We ran an independent-particle absorption spectrum (r²SCAN, shifted to HSE06's gap) on KLiSe (P4/nmm) and found that its birefringence at 589 nm is 0.018, its refractive index at 589 nm is 2.05 and its computed height of the onset of absorption above the band gap is 0.05 eV.